## W<sub>2</sub>SO<sub>5</sub> (P4mm), +1.5% equibiaxial strain in (110)
DFT-HSE06 results
remark: doubtful: two programs disagree under PBEsol
frequency of the lowest Γ-point optical mode (negative values denote imaginary frequencies): -129.3 cm-1

## copper(III) fluoride (CuF<sub>3</sub>) (C2/m), -1.6% equibiaxial strain in (001)
PET-OMat-S+D3(BJ) (machine-learned potential) results
frequency of the lowest Γ-point optical mode (negative values denote imaginary frequencies): 151.3 cm-1

## pyrochlore Lu<sub>2</sub>V<sub>2</sub>O<sub>7</sub>, under uniaxial strain of -1.2% in the [110] direction
MACE-MPA-0 (machine-learned potential) results
frequency of the lowest Γ-point optical mode (negative values denote imaginary frequencies): 44.51 cm-1

## Ti<sub>2</sub>GeO (R3m)
DFT-HSE06 results
frequency of the lowest Γ-point optical mode (negative values denote imaginary frequencies): 99.38 cm-1

## V<sub>8</sub>Rh (I4/mmm), under uniaxial strain of +1.2% in the [001] direction
PET-OMat-S (machine-learned potential) results
frequency of the lowest Γ-point optical mode (negative values denote imaginary frequencies): 141.5 cm-1

## delta′-niobium nitride, under uniaxial strain of +1.6% in the [0001] direction
HSE12 results
frequency of the lowest Γ-point optical mode (negative values denote imaginary frequencies): 176.6 cm-1

## CrFeCoGa (F-43m), constrained to the CrFeCoSi lattice
DFT-r2SCAN results
remark: doubtful: the cells may be in different spin or electronic states, so their differences needn't come from the stated change
frequency of the lowest Γ-point optical mode (negative values denote imaginary frequencies): 241.2 cm-1

## ilmenite-type zinc metastannate (R-3), under uniaxial strain of +3.6% in the [0001] direction
DFT-HSE06 results
frequency of the lowest Γ-point optical mode (negative values denote imaginary frequencies): 101.5 cm-1

## WRu<sub>2</sub>Cu (Fm-3m)
DFT-PBEsol results
frequency of the lowest Γ-point optical mode (negative values denote imaginary frequencies): 140.4 cm-1

## ordered Rb<sub>2</sub>S<sub>0.5</sub>Se<sub>0.5</sub> (P4/mmm), (001)-plane biaxial strain: +1%, cell clamped out of plane
DFT-PBEsol results
frequency of the lowest Γ-point optical mode (negative values denote imaginary frequencies): 45.78 cm-1
direction-averaged optical dielectric constant: 3.332
polarization-averaged long-wavelength refractive index: 1.825
double refraction (n<sub>e</sub> − n<sub>o</sub>): -0.001

## IrRhCdGa (F-43m)
DFT-HSE06 results
frequency of the lowest Γ-point optical mode (negative values denote imaginary frequencies): 150.2 cm-1

## MgZn2Sc2O6 (R3m)
SevenNet-l3i5 (machine-learned potential) results
frequency of the lowest Γ-point optical mode (negative values denote imaginary frequencies): 69.76 cm-1

## Ga<sub>2</sub>Al<sub>2</sub>N<sub>3</sub>Sb (R3m)
DFT-PBEsol results
frequency of the lowest Γ-point optical mode (negative values denote imaginary frequencies): 33.41 cm-1

## HfRh<sub>2</sub>Ni (P4/mmm)
DFT-HSE06 results
frequency of the lowest Γ-point optical mode (negative values denote imaginary frequencies): 137.9 cm-1

## ZrNH (F-43m)
DFT-r2SCAN results
frequency of the lowest Γ-point optical mode (negative values denote imaginary frequencies): 350.4 cm-1

## InGa<sub>3</sub>As<sub>2</sub>Sb<sub>2</sub> (Amm2), at 2 GPa
PET-OMAD-S (machine-learned potential) results
frequency of the lowest Γ-point optical mode (negative values denote imaginary frequencies): 34.25 cm-1

## Au<sub>5</sub>In (P-62m)
DFT (LDA) results
frequency of the lowest Γ-point optical mode (negative values denote imaginary frequencies): 61.44 cm-1

## MgCuP (P4/nmm)
PET-MAD-S 1.6 (machine-learned potential) results
frequency of the lowest Γ-point optical mode (negative values denote imaginary frequencies): 112.9 cm-1

## NiAl<sub>4</sub>Si (P4/mmm)
DFT-r2SCAN results
frequency of the lowest Γ-point optical mode (negative values denote imaginary frequencies): 186.5 cm-1

## MgHfPtZn (F-43m), -0.75% equibiaxial strain in (001)
HSE12s results
frequency of the lowest Γ-point optical mode (negative values denote imaginary frequencies): 93.06 cm-1

## Zr<sub>4</sub>RuPd (P4/mmm)
DFT-HSE06 results
frequency of the lowest Γ-point optical mode (negative values denote imaginary frequencies): 74.91 cm-1

## ordered AlAs<sub>0.6</sub>Sb<sub>0.4</sub> (R3m)
DFT-PBEsol results
frequency of the lowest Γ-point optical mode (negative values denote imaginary frequencies): 39.57 cm-1

## HfSi<sub>2</sub>C<sub>3</sub> (Pmm2)
DFT-r2SCAN results
frequency of the lowest Γ-point optical mode (negative values denote imaginary frequencies): 77.78 cm-1
orientation-averaged phonon thermal conductivity at room temperature: 43.55 W m⁻¹ K⁻¹
lattice thermal conductivity (κ<sub>xx</sub> + κ<sub>yy</sub> + κ<sub>zz</sub>)/3 at room temperature with one isotope per element: 46.11 W m⁻¹ K⁻¹

## CsRbK<sub>2</sub>Cd<sub>4</sub>As<sub>4</sub> (C2/m), under uniaxial strain of +2.4% in the [001] direction, other dimensions fixed
MACE-MPA-0 (machine-learned potential) results
frequency of the lowest Γ-point optical mode (negative values denote imaginary frequencies): 34.32 cm-1

## NbWV<sub>4</sub> (F-43m)
DFT-HSE06 results
frequency of the lowest Γ-point optical mode (negative values denote imaginary frequencies): 171.6 cm-1

## LaZr<sub>2</sub>Ni (P4/mmm)
PET-OMat-S (machine-learned potential) results
frequency of the lowest Γ-point optical mode (negative values denote imaginary frequencies): 55.96 cm-1

## Sr<sub>2</sub>GaSn (Amm2)
SevenNet-l3i5 (machine-learned potential) results
frequency of the lowest Γ-point optical mode (negative values denote imaginary frequencies): 60.62 cm-1

## SrCaNi<sub>2</sub>Zn (Imm2)
DFT-PBEsol results
frequency of the lowest Γ-point optical mode (negative values denote imaginary frequencies): 97.60 cm-1

## In<sub>4</sub>Al<sub>3</sub>As<sub>2</sub>Sb<sub>5</sub> (R3m)
DFT-PBEsol results
frequency of the lowest Γ-point optical mode (negative values denote imaginary frequencies): 22.69 cm-1

## iodine monobromide (IBr) (P2<sub>1</sub>/c), at 4 GPa
BEEF-vdW results
frequency of the lowest Γ-point optical mode (negative values denote imaginary frequencies): 24.98 cm-1

## ZrNi<sub>2</sub>Si<sub>2</sub> (I4/mmm), -1.5% equibiaxial strain in (110)
DFT-r2SCAN results
frequency of the lowest Γ-point optical mode (negative values denote imaginary frequencies): 163.7 cm-1

## InAl3N4 (Amm2)
DFT-PBEsol results
frequency of the lowest Γ-point optical mode (negative values denote imaginary frequencies): 129.8 cm-1
orientation-averaged phonon thermal conductivity at room temperature: 82.11 W m⁻¹ K⁻¹
lattice thermal conductivity (κ<sub>xx</sub> + κ<sub>yy</sub> + κ<sub>zz</sub>)/3 at room temperature with one isotope per element: 82.62 W m⁻¹ K⁻¹